Calculated properties

r²SCAN+U shifted to the HSE06 gap run on BaTaV2O8 (space group P1, no. 1) finished: theoretical absorption edge offset above E_g = 0.15 eV, photon energy at which the direct absorption coefficient reaches 10 μm⁻¹ = 2.30 eV, coefficient of direct absorption for 589 nm light = 3.5 per μm, photovoltaic efficiency limit of a 0.5 μm film from direct optical transitions = 19.8 %
DFT-r2SCAN run on Hf4IrAu (space group P4/mmm, no. 123) finished: Re ε_r at 633 nm wavelength = 2.6, ε_2 at 633 nm = 20
DFT-r2SCAN run on Ce4N3F (100) surface (space group Cmmm, no. 65) finished: specific surface energy = 1.24 J m-2
DFT-r2SCAN run on Ba4Mg3Zn (space group P4/mmm, no. 123) finished: reflectivity at 450 nm = 52 %, reflectivity at 550 nm = 55 %, reflectivity at 633 nm = 51 %, reflectivity at 650 nm = 49 %
r²SCAN with HSE06 band edges run on α-gallium fluoride, substitutional O impurity at the F site (O_F) finished: N_unpaired (q = +1) = 2, N_unpaired (q = 0) = 1, N_unpaired (q = -1) = 0.00
DFT-r2SCAN run on Y2ZrCo (space group Pnma) finished: V_zz at the Y nucleus = -5.31 ×10²¹ V/m², EFG asymmetry parameter η at the Y site = 0.66, V_zz at the Zr nucleus = -4.20 ×10²¹ V/m², EFG asymmetry parameter η at the Zr site = 0.29, magnitude of C_Q(Zr) = 17.9 MHz, position of the highest-frequency peak in the zirconium NQR spectrum = 5.27 MHz
r²SCAN+rVV10 run on amorphous S0.79As0.21 (remark: a learned potential made the glass) finished: electronic dielectric constant ε_el = 5.26, total static dielectric constant = 6.30
DFT-PBEsol run on Ce2Pt5RhB2 (space group I4/mmm, no. 139) (remark: doubtful: the cell and its end members may not have kept one structure) finished: excess enthalpy over a mechanical mixture of Pm-3m CeRh3B and Pm-3m CePt3B = 10.87 meV atom⁻¹